DFT results

formula; symmetry; system; theory; remark; formation energy [eV]
Ca3BN3; P4/mmm; V_Ca×, site 2h at 0.5 0.5 0.28, Ca-rich; r2SCAN; -; 3.20
α-lithium aluminum oxide; -; V_O×, O-rich; PBE0; -; 7.04
MgCdIn2As2Te2; Pmn2_1; V_Cd×, Cd-rich; r2SCAN; -; 2.58
GeSiO4; I4_1md; Si_Ge×, 48-atom cell, from the pure elements; PBEsol; -; -3.08
Pd2Ga; Pnma; neutral Pd vacancy, Pd-rich; r2SCAN; -; 1.32
LaCuOS; P4/nmm; neutral S vacancy, S-rich; r2SCAN; -; 3.06
CaLa3Se4; Cmmm; V_Se× (next to 1 Ca and 5 La), 32-atom cell, from the pure elements; optPBE-vdW; doubtful: it includes the strain energy of another functional's geometry; 4.64
Sc2WO6; P4_2/mnm; V_Sc×, Sc-rich; r2SCAN; -; 12.98
MnP-type PdGe; Pnma; neutral Pd vacancy, Pd-rich; r2SCAN; -; 1.69
Sc2ZnAl3; Pmm2; V_Zn×, 36-atom cell, from the pure elements; BLYP; doubtful: it includes the strain energy of another functional's geometry; 1.12
Y3PtAuAgIn3; P3; Pt_i×, 27-atom cell, from the pure elements; PBEsol; -; 1.18
TaCo6Al; P-6m2; Ta_Co× (site 1 of 2), 24-atom cell, from the pure elements; r2SCAN; -; 0.88
Pd5Tl3; Cmcm; neutral Pd vacancy, Pd-rich; r2SCAN; -; 0.40
Ca2Bi2O5; P21/c; neutral Bi vacancy, Bi-rich; r2SCAN; -; 4.07